Computed values

At the r²SCAN level, As1 B1 Pd6 Sr2 (R-3m, #166) shows a states at the Fermi level of 0.48 per eV per atom.
At the r²SCAN level, the Zr-Fe-Pt compound ZrFePt2 (P4/mmm, #123) shows a states at the Fermi level of 0.37 per eV per atom.
According to r²SCAN, Mg2Rh4InSn (P4/mmm) has a states at the Fermi level of 0.19 per eV per atom.
At the r²SCAN level, the Ca-Pd-Bi compound CaPd3Bi3 (C2/m, #12) shows a states at the Fermi level of 0.36 per eV per atom.
According to r²SCAN, RuIrSi2 (Cm) has a states at the Fermi level of 0.30 per eV per atom.
At the r²SCAN level, TaWIr2 (P4/mmm) shows a states at the Fermi level of 0.63 per eV per atom.
According to r²SCAN, the thorium gold silicide ThAu2Si2 (I4/mmm, #139) has a states at the Fermi level of 0.30 per eV per atom.
At the r²SCAN level, Ca2Ag7In12 (P-6) shows a states at the Fermi level of 0.36 per eV per atom.
According to r²SCAN, the Ca-Au compound CaAu5 (F-43m, #216) has a states at the Fermi level of 0.25 per eV per atom.
At the r²SCAN level, the La-Pd-Ga compound La2PdGa7 (P-4m2, #115) shows a states at the Fermi level of 0.36 per eV per atom.
According to r²SCAN, Zr3IrPd2 (Cmmm) has a states at the Fermi level of 0.91 per eV per atom.
At the r²SCAN level, the lanthanum aluminum oxide LaAl12O19 (P63mc, #186) shows a states at the Fermi level of 0.11 per eV per atom.
According to r²SCAN, Mn1 O8 Pb2 Sb1 (C2/m, #12) has a states at the Fermi level of 0.071 per eV per atom.
At the r²SCAN level, the Sc-Zr compound Sc5Zr (Cm, #8) shows a states at the Fermi level of 0.90 per eV per atom.
At the r²SCAN level, the Na-Rh-Bi compound NaRhBi (P4/nmm, #129) shows a states at the Fermi level of 0.75 per eV per atom.
According to r²SCAN, LaCu5Ag (Pnma) has a states at the Fermi level of 0.44 per eV per atom.